Task: estimate the r²SCAN result for lawsonite (CaAl2Si2O7(OH)2·H2O) (space group Cmcm).
Answer: D_calc 3.09 g cm⁻³
Experiment gives it a density of 3.08 g/cm³ (lawsonite).

Q: What does r²SCAN give for tetragonal MgLa2Ge2 (space group P4/mbm)?
A: The D_calc is 5.69 g cm⁻³, the energy above the convex hull of competing phases is -22 meV atom⁻¹, the crystal binding energy relative to isolated atoms is 4.32 eV atom⁻¹ and the electronic DOS g(EF) is 0.34 per eV per atom.

Task: estimate the r²SCAN+rVV10 result for tetragonal BiSc5Sb4 (space group I4/m).
Answer: D_calc 6.00 g cm⁻³, energy above the convex hull of competing phases 4 meV atom⁻¹, crystal binding energy relative to isolated atoms 4.55 eV atom⁻¹ and electronic DOS g(EF) 0.15 per eV per atom

Q: What does GGA-PBEsol give for orthorhombic Al3Ba (space group Pmmm)?
A: The D_calc is 3.925 g cm⁻³, the average nearest-neighbour interatomic distance is 2.840 Å, the lattice parameter a is 3.120 Å, the length of lattice vector b is 3.964 Å, the length of lattice vector c is 7.467 Å and the average first-shell bond length around the Al site is 3.154 Å.

Q: What does r²SCAN give for monoclinic thorium monocarbide (space group C2/m)?
A: The D_calc is 10.75 g cm⁻³, the energy above the convex hull of competing phases is 105 meV atom⁻¹, the crystal binding energy relative to isolated atoms is 7.09 eV atom⁻¹ and the electronic DOS g(EF) is 0.43 per eV per atom.
Experimentally, ThC (B1, Fm-3m) has a density of 10.646 g/cm³ (X-ray density). Experimentally, ThC (cubic, Fm-3m) has a cohesive energy of 7.35 eV per atom (atomization energy from thermochemical data at 298 K).

Q: What does r²SCAN+rVV10 give for rhombohedral arsenic trifluoride (space group R3m)?
A: The D_calc is 3.42 g cm⁻³ and the crystal binding energy relative to isolated atoms is 3.69 eV atom⁻¹.

Q: What does r²SCAN+rVV10 give for LiVSiS3 (space group P-31m)?
A: The D_calc is 2.92 g cm⁻³, the energy above the convex hull of competing phases is -19 meV atom⁻¹ and the crystal binding energy relative to isolated atoms is 4.60 eV atom⁻¹.

Q: What does r²SCAN+rVV10 give for Zr3PtS3Se5 (space group P3m1)?
A: The D_calc is 5.677 g cm⁻³, the average nearest-neighbour interatomic distance is 2.586 Å, the lattice parameter a is 3.715 Å and the mean distance d_avg of the 6 nearest atoms from the Zr site is 2.643 Å.